DFT results

MoTi5Si2 [P-4m2]
functional: PET-MAD-S 1.6 (machine-learned potential)
minimum optical phonon frequency ω_min at the Γ point (imaginary modes negative): 157.2 cm^-1

SnIrCa [P4/nmm], +3% equibiaxial strain in (001)
functional: DFT (r2SCAN)
minimum optical phonon frequency ω_min at the Γ point (imaginary modes negative): 77.22 cm^-1

In5Sr [F-43m]
functional: DFT (LDA)
minimum optical phonon frequency ω_min at the Γ point (imaginary modes negative): 28.91 cm^-1

ordered Pt3In0.5Al0.5 [P4/mmm]
functional: hybrid DFT (HSE06)
minimum optical phonon frequency ω_min at the Γ point (imaginary modes negative): 73.61 cm^-1